According to r2SCAN with HSE06 band edges, a La_Sr center in Sr7ZrB6O18 in R-3 (site 3a: 0 0 0) (remark: further charges may be stable) has a number of unpaired electrons (q = +1) of 0.00 and a number of unpaired electrons (q = 0) of 1.
According to r2SCAN+rVV10 with HSE06 band edges, a F_Se center in DyPSe3S in P-1 (Wyckoff site 2i, x = 0.07, y = 0.04, z = 0.73) has a number of unpaired electrons (q = +1) of 0.00, a number of unpaired electrons (q = 0) of 1 and a number of unpaired electrons (q = -1) of 0.00.
According to r2SCAN+rVV10 with HSE06 band edges, a Mg_In center in In2GeSe in I-42d has a number of unpaired electrons (q = 0) of 1 and a number of unpaired electrons (q = -1) of 0.00.
According to r2SCAN with HSE06 band edges, a Cr_Al center in Al5Bi3O12 in Ia-3d (24d site (0.38, 0, 0.25)) (remark: further charges may be stable) has a number of unpaired electrons (q = +3) of 0.00, a number of unpaired electrons (q = +2) of 1, a number of unpaired electrons (q = +1) of 2, a number of unpaired electrons (q = 0) of 3, a number of unpaired electrons (q = -1) of 4 and a number of unpaired electrons (q = -3) of 4.
According to r2SCAN+rVV10 with HSE06 band edges, a F_S center in VAg3Se3S in R3m has a number of unpaired electrons (q = +1) of 0.00, a number of unpaired electrons (q = 0) of 1 and a number of unpaired electrons (q = -1) of 0.00.
At the r2SCAN with HSE06 band edges level, a vanadium-on-aluminum antisite in VAlO4 in P-1 (Wyckoff site 2i, x = 0.25, y = 0.8, z = 0.09) shows a number of unpaired electrons (q = +2) of 0.00, a number of unpaired electrons (q = +1) of 1, a number of unpaired electrons (q = 0) of 2 and a number of unpaired electrons (q = -1) of 3.
At the r2SCAN with HSE06 band edges level, a V_Ge center in GeIrSe in P21 (site 2a: 0.15 0 0.13) (remark: further charges may be stable) shows a number of unpaired electrons (q = +1) of 1 and a number of unpaired electrons (q = -1) of 1.
At the r2SCAN with HSE06 band edges level, a Nb_Ti center in ordered Hf0.5Ti0.5O2 in P2/c (remark: further charges may be stable) shows a number of unpaired electrons (q = +1) of 0.00 and a number of unpaired electrons (q = 0) of 1.
At the r2SCAN with HSE06 band edges level, a B_Si center in SiO2 in C2221 (remark: further charges may be stable) shows a number of unpaired electrons (q = 0) of 1 and a number of unpaired electrons (q = -1) of 0.00.
According to r2SCAN with HSE06 band edges, a Mg_Al center in calcium ferrite-type Al2MgO4 in Pnma (crystallographic site 4c, frac. coords. [0.06, 0.25, 0.38]) (remark: further charges may be stable) has a number of unpaired electrons (q = 0) of 1 and a number of unpaired electrons (q = -1) of 0.00.
At the r2SCAN with HSE06 band edges level, a Zr_Lu center in Lu2Ge2O7 in P-1 (Wyckoff site 2i, x = 0.24, y = 0.84, z = 0.84) (remark: further charges may be stable) shows a number of unpaired electrons (q = +1) of 0.00 and a number of unpaired electrons (q = 0) of 1.
At the r2SCAN with HSE06 band edges level, Sn on Bi's site in NdBi2O4Br in P4/mmm shows a number of unpaired electrons (q = +1) of 0.00, a number of unpaired electrons (q = 0) of 1 and a number of unpaired electrons (q = -1) of 0.00.
According to r2SCAN with HSE06 band edges, Sc on Sr's site in Sr3Sc2O6 in I4/mmm (site 2a at 0 0 0) (remark: further charges may be stable) has a number of unpaired electrons (q = +1) of 0.00 and a number of unpaired electrons (q = 0) of 1.
According to r2SCAN with HSE06 band edges, Zr on Lu's site in Lu3B5O12 in Pmna (site 4e at 0.13 0 0) has a number of unpaired electrons (q = +1) of 0.00 and a number of unpaired electrons (q = 0) of 1.
According to r2SCAN with HSE06 band edges, a V_O center in ordered Mg0.75Zn0.25O in Pmmm (Wyckoff position 2s (0.5, 0, 0.24)) (remark: further charges may be stable) has a number of unpaired electrons (q = +2) of 0.00, a number of unpaired electrons (q = +1) of 1 and a number of unpaired electrons (q = 0) of 0.00.
According to r2SCAN with HSE06 band edges, a V_Al center in monoclinic NbAlO4 in C2/m (remark: further charges may be stable) has a number of unpaired electrons (q = +2) of 1, a number of unpaired electrons (q = +1) of 0.00, a number of unpaired electrons (q = -1) of 0.00, a number of unpaired electrons (q = -2) of 1 and a number of unpaired electrons (q = -3) of 0.00.
According to r2SCAN with HSE06 band edges, a C_N center in MgGeN2 in Cm (site 2a: 0.2 0 0.09) has a number of unpaired electrons (q = 0) of 1 and a number of unpaired electrons (q = -1) of 0.00.
At the r2SCAN with HSE06 band edges level, a La_Ba center in Hf3Ba2O8 in C2/m (remark: further charges may be stable) shows a number of unpaired electrons (q = +1) of 0.00 and a number of unpaired electrons (q = 0) of 1.
According to r2SCAN with HSE06 band edges, an Ir_i center in AgIrS2O8 in C2/m (remark: further charges may be stable) has a number of unpaired electrons (q = +3) of 0.00, a number of unpaired electrons (q = +2) of 1, a number of unpaired electrons (q = 0) of 1 and a number of unpaired electrons (q = -1) of 0.00.
According to r2SCAN with HSE06 band edges, La on Ba's site in cubic BaF2 in Fm-3m (remark: further charges may be stable) has a number of unpaired electrons (q = +1) of 0.00 and a number of unpaired electrons (q = 0) of 1.
According to r2SCAN with HSE06 band edges, an O_i center in V2HfO7 in Pa-3 has a number of unpaired electrons (q = +2) of 0.00, a number of unpaired electrons (q = +1) of 1, a number of unpaired electrons (q = 0) of 0.00 and a number of unpaired electrons (q = -2) of 0.00.
According to r2SCAN with HSE06 band edges, a C_i center in 8H-SiC has a number of unpaired electrons (q = +2) of 0.00, a number of unpaired electrons (q = +1) of 1 and a number of unpaired electrons (q = -1) of 1.
At the r2SCAN+rVV10 with HSE06 band edges level, Al vacancy in CuCdAlTe3 in Cm shows a number of unpaired electrons (q = 0) of 1, a number of unpaired electrons (q = -2) of 1 and a number of unpaired electrons (q = -3) of 0.00.
According to r2SCAN+rVV10 with HSE06 band edges, a Bi_i center in Bi3AcS6 in P21/m has a number of unpaired electrons (q = +3) of 0.00, a number of unpaired electrons (q = +2) of 1 and a number of unpaired electrons (q = +1) of 0.00.
At the r2SCAN+rVV10 with HSE06 band edges level, Hf on Nb's site in K3NbSe4 in Pnma (remark: further charges may be stable) shows a number of unpaired electrons (q = 0) of 1 and a number of unpaired electrons (q = -1) of 0.00.
At the r2SCAN+rVV10 with HSE06 band edges level, Te vacancy in Ag2In2TeSe3 in C2 (remark: further charges may be stable) shows a number of unpaired electrons (q = +2) of 0.00, a number of unpaired electrons (q = 0) of 0.00 and a number of unpaired electrons (q = -1) of 1.
According to r2SCAN with HSE06 band edges, a H_i center in NbAlBaO5 in C2/c has a number of unpaired electrons (q = +1) of 0.00, a number of unpaired electrons (q = 0) of 1 and a number of unpaired electrons (q = -1) of 0.00.
At the r2SCAN+rVV10 with HSE06 band edges level, a V_O center in C12H16CaK2N12O16 in C2/m (site multiplicity 4, Wyckoff letter h, frac. coords 0 0.39 0.5) (remark: further charges may be stable) shows a number of unpaired electrons (q = +2) of 0.00, a number of unpaired electrons (q = +1) of 1, a number of unpaired electrons (q = 0) of 0.00 and a number of unpaired electrons (q = -1) of 1.
At the r2SCAN+rVV10 with HSE06 band edges level, a N_S center in YPSe3S in P-1 shows a number of unpaired electrons (q = +1) of 0.00, a number of unpaired electrons (q = 0) of 1 and a number of unpaired electrons (q = -1) of 0.00.
According to r2SCAN with HSE06 band edges, a Sn_Ga center in Ga4SiO8 in C2/m (Wyckoff site 4i, x = 0.24, y = 0, z = 0.64) (remark: further charges may be stable) has a number of unpaired electrons (q = +1) of 0.00 and a number of unpaired electrons (q = 0) of 1.
According to r2SCAN with HSE06 band edges, a Li_Mg center in BaMg3C4O12 in R32 (remark: further charges may be stable) has a number of unpaired electrons (q = 0) of 1 and a number of unpaired electrons (q = -1) of 0.00.
At the r2SCAN with HSE06 band edges level, a V_O center in Sc2CaO4 in Cmcm (crystallographic site 4c, frac. coords. [0, 0.45, 0.25]) (remark: further charges may be stable) shows a number of unpaired electrons (q = +2) of 0.00, a number of unpaired electrons (q = +1) of 1 and a number of unpaired electrons (q = 0) of 0.00.